Simulation summary

With optB86b-vdW, we obtain for MgNi2P2 in Fmmm a unit cell volume (20 atoms) of 265.9 Å³.

Calculations on MnCoPdGa in F-43m with r²SCAN yield a conventional cell volume (Z = 4) of 212.3 Å³.

Calculations on CaLaGaTiO6 in Pc, #7 with r²SCAN+U yield a volume of the conventional unit cell of 230.6 Å³ and a number of atoms in the cell of 20.

Calculations on RbSnCl3 in P21/m, #11 with HSE yield a volume of the conventional unit cell of 353.2 Å³ and a number of atoms in the cell of 10.

Calculations on PtNiGe2 in Pmc21, #26 with GGA-PBEsol yield a cell volume of 117.1 Å³ and a number of formula units Z of 2.

With r²SCAN, we obtain for CdSn3S3Te in R3m, #160 a conventional cell volume (hexagonal axes, Z = 3) of 769.6 Å³.

Calculations on ordered Ag2Te0.5Se2.5 in I4/m, #87 with r²SCAN yield a unit cell volume of 436.9 Å³ and a number of atoms in the cell of 20.

Calculations on Al3As2Sb in I-4m2, #119 with GGA-PBEsol yield a cell volume of 299.3 Å³ and a number of formula units Z of 2.

With revPBE+D3, we obtain for Cr5Si3 in I4/mcm a volume of the unit cell of 359.0 Å³ and a number of formula units Z of 4.

Calculations on BaO in F-43m, #216 with GGA-PBEsol yield a conventional cell volume (8 atoms) of 201.3 Å³.

With r²SCAN+rVV10, we obtain for C11H7ClFN3O in P-1, #2 a cell volume V (48 atoms) of 493.0 Å³.

Calculations on Pt3PdNi2Si6 in Pmm2, #25 with PET-OMat-S (machine-learned potential) yield a cell volume (12 atoms) of 165.3 Å³.

Calculations on Cu3SnO5 in P1, #1 with r²SCAN+rVV10 yield a unit cell volume (18 atoms) of 194.0 Å³ and a volume per atom of 10.78 Å³.

With GGA-PBEsol, we obtain for Sn3Ge2Si in Cm, #8 a conventional cell volume of 334.1 Å³, a number of atoms in the cell of 12 and a volume per atom of 27.84 Å³.

Calculations on Sc4Hf3O12 in R3, #146 with r²SCAN yield a unit cell volume (hexagonal axes) of 657.2 Å³ and a number of atoms in the cell of 57.

With r²SCAN, we obtain for B2 YZn in Pm-3m, #221 a conventional cell volume of 45.36 Å³ and a number of atoms in the cell of 2.

Calculations on Ti2VRh in P4/mmm, #123 with optPBE-vdW yield a unit cell volume (Z = 1) of 59.93 Å³.

Calculations on Li2UF6 in P-31m with r²SCAN+U yield a volume of the conventional unit cell of 108.5 Å³ and a number of formula units Z of 1.

With r²SCAN, we obtain for Ba4SbTe2Br in I4/mmm, #139 a cell volume V (16 atoms) of 693.2 Å³.

With r²SCAN, we obtain for CsCaFeTe3 in Cmcm, #63 a cell volume (Z = 4) of 912.5 Å³ and a volume per atom of 38.02 Å³.

With r²SCAN+rVV10, we obtain for CoSb2Te5 in P3, #143 a cell volume V (64 atoms) of 1909 Å³.

With r²SCAN, we obtain for Hf2IrPdSi2 in P21/c, #14 a volume of the unit cell of 380.0 Å³ and a number of atoms in the cell of 24.

With PET-OMat-S (machine-learned potential), we obtain for Be12Zr in I4/mmm, #139 a unit cell volume (Z = 2) of 236.0 Å³.

With r²SCAN+U, we obtain for ZnNpF6 in Fm-3m, #225 a unit cell volume (32 atoms) of 587.2 Å³.